DFT results

With r2SCAN meta-GGA, we obtain for beta-CuSCN (P6₃mc) an elastic stiffness constant C11 of 57.5 GPa, an elastic stiffness constant C12 of 33.5 GPa, an elastic stiffness constant C13 of 35.6 GPa, an elastic stiffness constant C33 of 223 GPa and an elastic stiffness constant C44 of 8.2 GPa.
With r2SCAN meta-GGA, we obtain for Na₃Ga(PO₄)₂ (P1̄) an elastic stiffness constant C11 of 88.0 GPa, an elastic stiffness constant C12 of 28.8 GPa, an elastic stiffness constant C13 of 37.1 GPa, an elastic stiffness constant C22 of 106 GPa, an elastic stiffness constant C23 of 32.4 GPa and an elastic stiffness constant C33 of 91.3 GPa.
Calculations on K₄SnO₄ (P1̄) with r2SCAN meta-GGA yield an elastic stiffness constant C11 of 67.0 GPa, an elastic stiffness constant C12 of 26.2 GPa, an elastic stiffness constant C13 of 26.9 GPa, an elastic stiffness constant C22 of 63.1 GPa, an elastic stiffness constant C23 of 31.6 GPa and an elastic stiffness constant C33 of 53.1 GPa.
Calculations on Sc2Ir4GaAl (P4/mmm) with r2SCAN meta-GGA yield an elastic stiffness constant C11 of 365 GPa, an elastic stiffness constant C12 of 126 GPa, an elastic stiffness constant C13 of 145 GPa, an elastic stiffness constant C33 of 347 GPa, an elastic stiffness constant C44 of 119 GPa and an elastic stiffness constant C66 of 101 GPa.